Calculated properties

PBE run on FeTa2O6 (#146) finished: unit-cell volume (hexagonal axes) = 337.8 Å³, number of atoms in the cell = 27
r2SCANh run on BeClF (#33) finished: unit-cell volume = 218.9 Å³, number of formula units Z = 4, volume per atom = 18.24 Å³
r²SCAN run on Lu2(CN2)3 (P6322) finished: unit-cell volume = 332.6 Å³, number of atoms in the cell = 22
rev-vdW-DF2 run on HfTiSi2S8 (#119) finished: unit-cell volume = 479.9 Å³, number of atoms in the cell = 24
EAM (force field) run on fct FePt finished: unit-cell volume (Z = 1) = 25.69 Å³
MS-PBEl run on Ti2GaC (R-3m) finished: unit-cell volume (hexagonal axes, 12 atoms) = 163.9 Å³
r²SCAN run on LaScF6 (#225) finished: unit-cell volume = 660.8 Å³, number of formula units Z = 4
r²SCAN run on BaCuTeO6 (#149) finished: unit-cell volume (Z = 1) = 132.6 Å³
r²SCAN run on Pb3HgTe4 (#166) finished: unit-cell volume (hexagonal axes) = 795.1 Å³, number of formula units Z = 3, volume per atom = 33.13 Å³
r²SCAN run on RuRh4 (#166) finished: unit-cell volume (hexagonal axes) = 205.1 Å³, number of atoms in the cell = 15, volume per atom = 13.67 Å³
HSE12s+SOC run on YPtNi (#74) finished: unit-cell volume = 201.1 Å³, number of atoms in the cell = 12, volume per atom = 16.75 Å³
PBE run on WMoGe2Si2 (#38) finished: unit-cell volume = 174.2 Å³, number of atoms in the cell = 12
r2SCAN+rVV10 run on Co6Fe3Al2In (Immm) finished: unit-cell volume = 283.5 Å³, number of formula units Z = 2
rVV10 run on TiWO5 (#107) finished: unit-cell volume = 250.2 Å³, number of atoms in the cell = 14
PBEsol run on NbGaBr6 (#148) finished: unit-cell volume (hexagonal axes, 24 atoms) = 706.1 Å³, volume per atom = 29.42 Å³
r2SCAN+D3(BJ) run on HfZrCl8 (P2) (remark: doubtful) finished: unit-cell volume (10 atoms) = 270.6 Å³
vdW-DF2 run on PbZn3O4 (#115) finished: unit-cell volume = 121.5 Å³, number of formula units Z = 1
r2SCANh run on Ag3Sn2Si3P6 (#217) finished: unit-cell volume = 1126 Å³, number of atoms in the cell = 56, volume per atom = 20.11 Å³
r²SCAN run on BaPdSi (P213) finished: unit-cell volume = 301.2 Å³, number of formula units Z = 4, volume per atom = 25.10 Å³
r²SCAN run on SnWO5 (#25) finished: unit-cell volume (Z = 2) = 196.3 Å³
r2SCAN+U run on BaYFe2O5 (#51) finished: unit-cell volume = 234.7 Å³, number of atoms in the cell = 18
r²SCAN run on Eu7H12Br2 (#174) finished: unit-cell volume = 321.5 Å³, number of atoms in the cell = 21, volume per atom = 15.31 Å³
PET-OMat-S+D3(BJ) (machine-learned potential) run on wurtzite CdTe (P63mc) finished: unit-cell volume = 138.9 Å³, number of formula units Z = 2
r²SCAN run on Zn2ZrGeN4 (#7) finished: unit-cell volume (16 atoms) = 199.7 Å³
PET-OMat-S (machine-learned potential) run on CoPt2Ni2 (#44) finished: unit-cell volume (10 atoms) = 129.6 Å³
OFR2 run on TiSnTe (#129) finished: unit-cell volume (6 atoms) = 131.7 Å³
PBEsol run on Hf4InC2Te (#38) finished: unit-cell volume = 274.1 Å³, number of formula units Z = 2
r²SCAN run on Y5RhS4 (I4/mmm) finished: unit-cell volume (20 atoms) = 432.6 Å³
PET-OMAD-S (machine-learned potential) run on KPSSe2 (#71) finished: unit-cell volume (20 atoms) = 549.8 Å³, volume per atom = 27.49 Å³
r2SCAN-L run on Rb2MgH4 (#139) finished: unit-cell volume (14 atoms) = 236.0 Å³
r2SCAN+rVV10 run on LiHf5Te10 (#2) finished: unit-cell volume (16 atoms) = 470.6 Å³
r2SCAN+rVV10 run on beta-CsBiS2 finished: unit-cell volume (Z = 4) = 531.8 Å³